DFT results

4H-SiC in P63mc, vacancy of Si next to interstitial H by DFT-HSE06 (remark: v_Si–H_i(+1) can rearrange into a lower defect; v_Si–H_i can rearrange into a lower defect; at or just beyond a band edge in HSE06) -> transition level above valence band (+1/0) -0.03 eV, transition level below conduction band (+1/0) 3.17 eV
arsenic selenide (As2Se3) in Pnma, As vacancy, 4c (0.05, 0.25, 0.17) by DFT-HSE06 (remark: The perfect crystal gains by a distortion that a defect or a carrier set off in another calculation, so it is probably unstable at 0 K, and these numbers are for the undistorted form) -> transition level above valence band (+1/-3) 0.76 eV, transition level below conduction band (+1/-3) 0.52 eV